Computed values

According to DFT-HSE06, a nitrogen atom occupying an oxygen lattice site in rhombohedral yttrium oxyfluoride has a ZPL of the conduction-band-to-defect transition (initial charge state 0) of 4.13 eV, a Franck–Condon shift for electron capture at charge 0 of 1.40 eV, a ⟨ħω⟩ (e⁻ capture, initial q = 0) of 49 meV, a lower limit of the Huang-Rhys parameter for electron capture at q = 0 of 28.5, a classical CC-diagram barrier to nonradiative electron trapping by a defect of charge 0 of 1.34 eV and a photoluminescence peak energy for radiative recombination of a conduction-band electron with the defect in charge state 0 of 2.74 eV.

At the r2SCAN with HSE06 band edges level, an indium atom occupying a silicon lattice site in sinoite (disilicon dinitride oxide) (remark: further charges may be stable) shows a ZPL of the conduction-band-to-defect transition (initial charge state 0) of 5.15 eV, a Franck–Condon shift for electron capture at charge 0 of 1.02 eV, a ⟨ħω⟩ (e⁻ capture, initial q = 0) of 88 meV, a lower limit of the Huang-Rhys parameter for electron capture at q = 0 of 11.5, a classical CC-diagram barrier to nonradiative electron trapping by a defect of charge 0 of 4.21 eV and a photoluminescence peak energy for radiative recombination of a conduction-band electron with the defect in charge state 0 of 4.13 eV.

At the r2SCAN with HSE06 band edges level, a tantalum-on-magnesium antisite in trirutile magnesium tantalate (remark: further charges may be stable) shows a zero-phonon line (ZPL) for hole capture at q = +2 of 3.58 eV, a reorganisation energy λ for hole capture by a centre of charge +2 of 1.10 eV, a ⟨ħω⟩ (h⁺ capture, initial q = +2) of 77 meV, a Huang–Rhys factor S (lower bound, hole capture, q = +2) of 14.2, a classical hole capture barrier from the configuration coordinate diagram (initial charge +2) of 1.40 eV and a vertical emission energy for radiative hole capture by the +2 state of 2.48 eV.

At the r2SCAN+rVV10 with HSE06 band edges level, the hydrogen interstitial in InSbS [C2/m] shows a ZPL of the conduction-band-to-defect transition (initial charge state 0) of 0.83 eV and a Franck–Condon shift for electron capture at charge 0 of 0.75 eV.